Computed values

ZrTa3C4 (space group I4/mmm, No. 139)
functional: the bands' velocities (r²SCAN, with PBEsol's spin-orbit correction)
ωp (r2SCAN + SOC correction, if any): 6.96 eV